Q: What does HSE give for the (001) surface of TiCoAl (Cmcm) (8.0 Å film)?
A: The work function is 4.22 eV.

Q: What does r2SCAN+rVV10 give for Cl6K2NpTl (P21/c)?
A: The site moments (Np) is 3.68 μB.

Task: estimate the HISS+SOC result for Hf3TiSe5Te3 (P3m1).
Answer: calculated band gap 0.00 eV

Task: estimate the r2SCAN+SOC result for IrO6Sr3Y (R-3c).
Answer: valence spin splitting 0.00 meV, valence spin splitting coefficient α 0.00 eV Å, conduction spin splitting 0.00 meV and conduction spin splitting coefficient α 0.00 eV Å

Task: estimate the r2SCAN+U result for Ba2Cr2O8Sr (P1).
Answer: magnetic moment 0.15 μB per atom

Task: estimate the r²SCAN result for Li4O6RuSb (C2).
Answer: energy above hull 28 meV/atom, cohesive energy 4.51 eV/atom, density 5.08 g/cm³ and formation energy with spin-orbit coupling -1.822 eV/atom

Q: What does r2SCAN+SOC give for RbTlMgBr6 (P312)?
A: The valence spin splitting is 24 meV, the valence spin splitting coefficient α is 0.10 eV Å, the conduction spin splitting is 0.00 meV and the conduction spin splitting coefficient α is 0.06 eV Å.

Q: What does r2SCAN+rVV10 give for Cl4Cs2I2Sn (I4/mmm)?
A: The distance to the next valence band is 0.00 eV.

Q: What does r²SCAN give for CaMnFeC2 (I-4m2)?
A: The states at the Fermi level per eV per atom of its element (Ca 3d) is 0.20, the states at the Fermi level per eV per atom of its element (Mn 3d) is 0.53, the states at the Fermi level per eV per atom of its element (Fe 3d) is 1.03 and the states at the Fermi level per eV per atom of its element (C 2p) is 0.16.

Q: What does r²SCAN give for Y2GeO5 (C2/c)?
A: The density is 4.86 g/cm³, the energy above competing phases is -2 meV/atom and the cohesive energy is 6.47 eV/atom.
Experimentally, Y2GeO5 (phase not stated) has a density of 4.83 g/cm³.

Q: What does r²SCAN give for CLa2N6Si4 (Pnma)?
A: The gap slope with pressure is -0.3 meV/GPa, the calculated gap slope with log volume is 0.05 eV, the calculated least direct gap slope with log volume is 0.05 eV and the hydrostatic bulk modulus is 163 GPa.

Task: estimate the r²SCAN result for FPSrZn (P4/nmm) (absolute temperature 600 K).
Answer: lattice thermal conductivity 2.9 W/(m K), isotopically pure lattice thermal conductivity 2.9 W/(m K), lattice thermal conductivity in 100 nm grains 2.3 W/(m K), lattice thermal diffusivity 1.3 mm²/s, isochoric heat capacity 2.23 MJ/(m³ K) and heat capacity weighted anharmonic linewidth percent of frequency 4.8

Task: estimate the HSE result for NbO4Ta (C2/m).
Answer: calculated band gap 0.93 eV

Task: estimate the r2SCAN+rVV10 result for AgTiTe3 (P21/m).
Answer: absorption of a small sphere in water (400 to 700 nm) 22 μm²/μm³ and absorption of a small sphere in water (700 to 1350 nm) 7.9 μm²/μm³

Q: What does r²SCAN give for Ba2Sb2O5 (Pnma)?
A: The mean Bader basin volume (Ba) is 25.6 Å³, the mean Bader basin volume (Sb) is 24.5 Å³ and the mean Bader basin volume (O) is 17.6 Å³.

Task: estimate the r²SCAN result for CuPd3Pt (P21/m).
Answer: sizes of spin moments (with spin-orbit coupling, Pd) 0.24 μB, sizes of spin moments (with spin-orbit coupling, Pt) 0.32 μB and net spin moment (with spin-orbit coupling) 1.04 μB per formula unit

Task: estimate the r²SCAN result for CoGaRhZr (F-43m).
Answer: colour CIELAB (L*) 74, colour CIELAB (a*) -3, colour CIELAB (b*) -1 and colour CIELAB (C*) 4

Q: What does GGA-PBEsol give for I4In2Sn (C2/m) (remark: doubtful)?
A: The mean electronic relative permittivity is 6.955 and the long-wavelength refractive index (mean over directions) is 2.637.

Task: estimate the HSE result for the (100) surface of SrZn3 (Pmmn) (film thickness 8.6 Å).
Answer: work function 3.27 eV

Task: estimate the r²SCAN result for Bi2C2Hf4Zn (R3m).
Answer: shear modulus 34 GPa and Young's modulus 87 GPa

Task: estimate the r2SCAN+rVV10 result for P63mc MoN(10-10) on I4/mmm Ba2SnO4(001).
Answer: shortest distance across 2.33 Å

Q: What does HSE give for F6K2Tc (P-3m1)?
A: The electronic permittivity is 2.21, the refractive index is 1.49, the birefringence is 0.023, the reflectance below the gap is 0.038 and the electronic polarisability is 9.15 Å³ per formula unit.

Q: What does r2SCAN+rVV10 give for 1L MoSi2N4 contacted by Au(110)?
A: The unrelaxed work of separation is 0.472 J/m², the spacing is 2.92 Å, the work function of the contact is 5.037 eV and the change of vacuum level on adding the sheet is -0.845 eV.

Q: What does r²SCAN give for stannite Cu2CdGeSe4 (I-42m)?
A: The rms displacement at 298 K (Cu, c) is 0.143 Å, the rms displacement at 298 K (Cu, perpendicular to c) is 0.134 Å, the rms displacement at 298 K (Cd, c) is 0.139 Å, the rms displacement at 298 K (Cd, perpendicular to c) is 0.125 Å, the rms displacement at 298 K (Ge, c) is 0.093 Å and the rms displacement at 298 K (Ge, perpendicular to c) is 0.095 Å.

Task: estimate the r²SCAN result for NpP3Zn3 (P63/mmc).
Answer: mean Bader charge (Np) 1.59 e, mean Bader charge (Zn) 0.65 e and mean Bader charge (P) -1.18 e

Task: estimate the LDA result for neutral antisite Zn on the Ag sublattice (site 1 of 7) in Ag14AuZn (Amm2) (32-atom supercell, elemental reference states) (remark: doubtful: it includes the strain energy of another functional's geometry).
Answer: formation energy -0.03 eV

Task: estimate the r²SCAN result for a Zr2Si contact on Si(110), with Pt segregated at the interface.
Answer: interface energy 0.10 J/m²

Q: What does r2SCAN+rVV10 give for a neutral vacant Sb site in S6Sb3Y (P21/m) (μ_Sb at the Sb-rich limit)?
A: The formation energy is 2.31 eV.

Task: estimate the r²SCAN result for O3W (P21/c) (absolute temperature 300 K).
Answer: median free path (heat carriers) 17 nm, median speed (heat carriers) 2.9 km/s and median lifetime (heat carriers) 4.9 ps

Q: What does r²SCAN give for Ba3Rh3Sn (Cmcm)?
A: The resistivity times mean free path along worst axis is 115 ×10⁻¹⁶ Ω m².

Q: What does GGA-PBEsol give for BeHg2S3 (Imm2)?
A: The transverse speed of sound in a polycrystal is 1.928 km/s and the elastic Debye temperature is 234.1 K.

Task: estimate the r²SCAN result for Nb6Te8Zn (P-3).
Answer: states at Fermi level with spin-orbit coupling 0.45 per eV per atom